Simulation summary

crystal; symmetry; method; remark; total magnetic moment [μB per formula unit]
SrGdTiVO₆; P2₁; r2SCAN; the magnetic order is undecided; 5.0
LaThPt₂Si₂; P-6m2; PBEsol; -; 0.00
MgNi₂Bi; P-3; r²SCAN+rVV10; the magnetic order is undecided; 0.8
Pb₄BiMn₅Te₁₀; C2/m; r²SCAN+rVV10; -; 0.00
TiO₂-II; Pbcn; r2SCAN; -; 0.00
Ac₃Cu₂CoO₉; P-3m1; r²SCAN+U; -; 0.00
HgZnSi₂As₄; I-4; HSEsol; -; 0.00
ScRhAl; Pnma; r2SCAN; -; 0.00
BiCu₂O₄; I4₁/a; r2SCAN; -; 0.00
chalcopyrite MnGeAs₂; -; LAK; in its own antiferromagnetic order; 0.00
ThSe₂; P2₁/m; rev-vdW-DF2; -; 0.00
KIn₂UCl₈; P2/m; r²SCAN+rVV10; -; 1.00
ScMo₂; Fd-3m; r2SCAN; -; 0.00
Th₂Ti₂Fe₁₅; R-3m; r2SCAN; -; 32.92
Zr₅In₂C₃H₂; P3m1; PBEsol; -; 0.00
InGeSe; R-3m; r2SCAN; -; 0.00
Cs₂LiSiSe; P-42m; r²SCAN+rVV10; -; 0.00
Rb₂KLuBr₆; Pc; r²SCAN+rVV10; -; 0.00
La2Ni3; Cmce; r2SCAN; -; 0.00
TaNiB₂; Pnma; r²SCAN+rVV10; -; 0.00
Sc₂OS₂; Immm; HSE06; -; 0.00
MnHg₂Ge₂; Fmmm; vdW-DF-C09; not the ground state; 0.74
Ba3Ni17Ga10; P-3m1; r2SCAN; the magnetic order is undecided; 0.13
LiCaYMg3N4; P3m1; r²SCAN+rVV10; -; 0.00